Computed values

With DFT-r2SCAN, we obtain for Mn$_3$CrHf$_2$ in R$\bar{3}$m, no. 166 a site moments (Hf) of -0.48 μB, a site moments (Cr) of -2.59 μB and a site moments (Mn) of 2.68 μB.
Calculations on Rh$_4$HfSc$_3$ in R$\bar{3}$m, no. 166 with DFT-r2SCAN yield a states at the Fermi level of 0.59 per eV per atom.
Calculations on ZrGeF$_6$ in P2/c, no. 13 with r2SCAN+rVV10 yield an elastic constant (C11) of 112 GPa, an elastic constant (C12) of 23.7 GPa, an elastic constant (C13) of 44.9 GPa, an elastic constant (C22) of 35.0 GPa, an elastic constant (C23) of 22.8 GPa and an elastic constant (C33) of 173 GPa.
Calculations on a neutral native Zr interstitial in ZrHf$_3$Mg$_3$ in P6$_3$/m, no. 176 (calculated in a cell of 28 atoms) with DFT-r2SCAN yield a density of states within about 0.4 eV of the Fermi level of 0.720 states/eV per atom.
Calculations on SrCuAu4Zn2 in R-3m with DFT-r2SCAN yield a formation energy of -0.35 eV/atom.
Calculations on Ga$_2$In$_4$Te$_3$Se$_3$ in Cm, no. 8 with r2SCAN+D3(BJ) yield a volume of 30.9 Å³/atom.
With PBEsol+DMFT, we obtain for ordered Hf$_{0.5}$Zr$_{0.5}$Fe$_2$ in F$\bar{4}$3m, no. 216 a largest lasting moment of a d shell in the paramagnet of 0.758 μB, a largest instantaneous moment of a d shell of 1.946 μB and a mass enhancement of the quasiparticles of 1.909.
Calculations on Cr$_3$Ti$_2$Hf$_2$N$_7$ in R3m, no. 160 with PBEsol+DMFT yield a largest lasting moment of a d shell in the paramagnet of 2.180 μB and a largest instantaneous moment of a d shell of 2.616 μB.